## CaGaN (space group P4/nmm)
DFT (r2SCAN) results
electron phonon coupling lambda: 0.29
three lowest branches share of lambda: 47 %
superconducting temperature: 0.00 K
superconducting temperature anisotropic: 0.00 K
Sommerfeld coefficient with phonon enhancement: 1.3 mJ/(K² mol of formula units)
states of both spins at Fermi level: 0.14 per eV per atom

## hexagonal AsTi (space group P6_3/mmc, No. 194)
DFT (r2SCAN) results
electron phonon coupling lambda: 0.19
three lowest branches share of lambda: 16 %
superconducting temperature: 0.00 K
superconducting temperature anisotropic: 0.00 K
Sommerfeld coefficient with phonon enhancement: 2.6 mJ/(K² mol of formula units)
states of both spins at Fermi level: 0.47 per eV per atom

## CaAu2Si2 (space group I4/mmm)
PBEsol with spin–orbit coupling results
electron phonon coupling lambda: 0.38
three lowest branches share of lambda: 34 %
superconducting temperature: 0.14 K
superconducting temperature anisotropic: 0.20 K
superconducting temperature by McMillan's formula: 0.18 K
superconducting temperature by Allen and Dynes formula: 0.18 K

## orthorhombic Ba4Ga3Pt (space group Pmm2, No. 25)
DFT (r2SCAN) results
electron phonon coupling lambda: 1.10
three lowest branches share of lambda: 26 %
superconducting temperature: 5.1 K
superconducting temperature anisotropic: 5.2 K
superconducting temperature by McMillan's formula: 5.1 K
superconducting temperature by Allen and Dynes formula: 5.5 K

## orthorhombic B4V3 (space group Immm, No. 71)
DFT (r2SCAN) results
electron phonon coupling lambda: 0.28
three lowest branches share of lambda: 25 %
superconducting temperature: 0.00 K
superconducting temperature anisotropic: 0.00 K
Sommerfeld coefficient with phonon enhancement: 8.1 mJ/(K² mol of formula units)
states of both spins at Fermi level: 0.38 per eV per atom

## cubic CaPtSi (space group P2_13, No. 198)
PBEsol with spin–orbit coupling results
electron phonon coupling lambda: 0.22
three lowest branches share of lambda: 22 %
superconducting temperature: 0.00 K
superconducting temperature anisotropic: 0.00 K
Sommerfeld coefficient with phonon enhancement: 1.6 mJ/(K² mol of formula units)
states of both spins at Fermi level: 0.19 per eV per atom

## W2C (space group Pbcn)
DFT (r2SCAN) results
electron phonon coupling lambda: 0.77
three lowest branches share of lambda: 16 %
superconducting temperature: 6.7 K
superconducting temperature anisotropic: 6.8 K
superconducting temperature by McMillan's formula: 7.3 K
superconducting temperature by Allen and Dynes formula: 7.7 K
lab value: W2C (L'3, P63/mmc): superconducting temperature = 2.74 K

## tetragonal Co8Sn (space group I4/mmm, No. 139)
DFT-PBEsol results
electron phonon coupling lambda (carriers by spin, minority): 0.70
transport electron phonon coupling (carriers by spin, minority): 0.78